{"compound": "Rb3Ni2F7", "space_group": "I4/mmm", "method": "r²SCAN", "net moment per formula unit [μB]": 0.00}